DFT results

MnSc2SnO6 (space group R3), at 300 K by r2SCAN+U -> lattice thermal conductivity 9.2 W m⁻¹ K⁻¹, monoisotopic lattice thermal conductivity 9.3 W m⁻¹ K⁻¹, lattice thermal conductivity at a crystallite size of 100 nm 5.1 W m⁻¹ K⁻¹, lattice component of thermal diffusivity 3.4 mm²/s, heat capacity at constant volume (C_v) 2.71 MJ/(m³ K), C_v-weighted anharmonic phonon linewidth as % of frequency 1.7
In2TeO6 (space group Pnnm), at 600 K by r²SCAN -> lattice thermal conductivity 5.6 W m⁻¹ K⁻¹, monoisotopic lattice thermal conductivity 5.6 W m⁻¹ K⁻¹, lattice thermal conductivity at a crystallite size of 100 nm 3.9 W m⁻¹ K⁻¹, lattice component of thermal diffusivity 2.0 mm²/s, heat capacity at constant volume (C_v) 2.85 MJ/(m³ K), C_v-weighted anharmonic phonon linewidth as % of frequency 3.2
Co(SO4)2 (space group C2/m), at 300 K by r2SCAN+U+rVV10 -> κ_lat (b axis) 0.62 W m⁻¹ K⁻¹
ZrSe2S (space group P2_1/m), at 600 K by r2SCAN+rVV10 -> lattice thermal conductivity 3.4 W m⁻¹ K⁻¹, monoisotopic lattice thermal conductivity 3.4 W m⁻¹ K⁻¹, lattice thermal conductivity at a crystallite size of 100 nm 2.3 W m⁻¹ K⁻¹, lattice component of thermal diffusivity 1.9 mm²/s, heat capacity at constant volume (C_v) 1.77 MJ/(m³ K), C_v-weighted anharmonic phonon linewidth as % of frequency 2.8
ThAgPO (space group P4/nmm), at 300 K by r²SCAN (remark: These force constants put the top of the spectrum at 499 cm⁻¹, where frozen waves give 563, so the fit is doubtful) -> lattice thermal conductivity κ_L in the a direction 7.8 W m⁻¹ K⁻¹, κ_lat (b axis) 7.8 W m⁻¹ K⁻¹, lattice thermal conductivity κ_l in the c direction 2.0 W m⁻¹ K⁻¹
SrGaPO (space group P6_3mc), at 300 K by r²SCAN -> lattice thermal conductivity κ_L in the a direction 12 W m⁻¹ K⁻¹, κ_lat (b axis) 12 W m⁻¹ K⁻¹, lattice thermal conductivity κ_l in the c direction 7.4 W m⁻¹ K⁻¹
ZnBeS2 (space group I-42d), at 600 K by r²SCAN -> lattice thermal conductivity 9.0 W m⁻¹ K⁻¹, monoisotopic lattice thermal conductivity 9.2 W m⁻¹ K⁻¹, lattice thermal conductivity at a crystallite size of 100 nm 4.3 W m⁻¹ K⁻¹, lattice component of thermal diffusivity 3.9 mm²/s, heat capacity at constant volume (C_v) 2.33 MJ/(m³ K), C_v-weighted anharmonic phonon linewidth as % of frequency 1.6
Ga2TeSe2 (space group I41md), at 600 K by r2SCAN+rVV10 -> lattice thermal conductivity 1.5 W m⁻¹ K⁻¹, monoisotopic lattice thermal conductivity 1.5 W m⁻¹ K⁻¹, lattice thermal conductivity at a crystallite size of 100 nm 0.91 W m⁻¹ K⁻¹, lattice component of thermal diffusivity 1.0 mm²/s, heat capacity at constant volume (C_v) 1.44 MJ/(m³ K), C_v-weighted anharmonic phonon linewidth as % of frequency 2.8
Y2TeO6 (space group P21/c), at 600 K by r²SCAN -> lattice thermal conductivity 2.3 W m⁻¹ K⁻¹, monoisotopic lattice thermal conductivity 2.3 W m⁻¹ K⁻¹, lattice thermal conductivity at a crystallite size of 100 nm 1.9 W m⁻¹ K⁻¹, lattice component of thermal diffusivity 0.85 mm²/s, heat capacity at constant volume (C_v) 2.74 MJ/(m³ K), C_v-weighted anharmonic phonon linewidth as % of frequency 4.6
ZrPN3 (space group C2/c), at 600 K by r²SCAN -> lattice thermal conductivity κ_L in the a direction 4.2 W m⁻¹ K⁻¹, κ_lat (b axis) 3.5 W m⁻¹ K⁻¹, lattice thermal conductivity κ_l in the c direction 5.7 W m⁻¹ K⁻¹
Ge8Se7S (space group P-1), at 300 K by r2SCAN+rVV10 -> lattice thermal conductivity 3.7 W m⁻¹ K⁻¹, monoisotopic lattice thermal conductivity 3.9 W m⁻¹ K⁻¹, lattice thermal conductivity at a crystallite size of 100 nm 2.6 W m⁻¹ K⁻¹, lattice component of thermal diffusivity 2.2 mm²/s, heat capacity at constant volume (C_v) 1.70 MJ/(m³ K), C_v-weighted anharmonic phonon linewidth as % of frequency 0.90
LaYO3 (space group P21/m), at 600 K by r²SCAN -> lattice thermal conductivity κ_L in the a direction 2.2 W m⁻¹ K⁻¹, κ_lat (b axis) 3.6 W m⁻¹ K⁻¹, lattice thermal conductivity κ_l in the c direction 3.0 W m⁻¹ K⁻¹
La2TeO6 (space group P2_12_12_1), at 300 K by r²SCAN -> lattice thermal conductivity 3.0 W m⁻¹ K⁻¹, monoisotopic lattice thermal conductivity 3.0 W m⁻¹ K⁻¹, lattice thermal conductivity at a crystallite size of 100 nm 2.0 W m⁻¹ K⁻¹, lattice component of thermal diffusivity 1.4 mm²/s, heat capacity at constant volume (C_v) 2.15 MJ/(m³ K), C_v-weighted anharmonic phonon linewidth as % of frequency 1.8
Mg3Ga2Se6 (space group R3), at 600 K by r2SCAN+rVV10 -> lattice thermal conductivity κ_L in the a direction 2.0 W m⁻¹ K⁻¹, κ_lat (b axis) 2.0 W m⁻¹ K⁻¹, lattice thermal conductivity κ_l in the c direction 2.2 W m⁻¹ K⁻¹
Ho6WO12 (space group R-3), at 300 K by r²SCAN -> lattice thermal conductivity κ_L in the a direction 3.8 W m⁻¹ K⁻¹, κ_lat (b axis) 3.8 W m⁻¹ K⁻¹, lattice thermal conductivity κ_l in the c direction 5.0 W m⁻¹ K⁻¹
BSeF (space group R3m), at 600 K by r2SCAN+rVV10 -> lattice thermal conductivity κ_l in the c direction 1.4 W m⁻¹ K⁻¹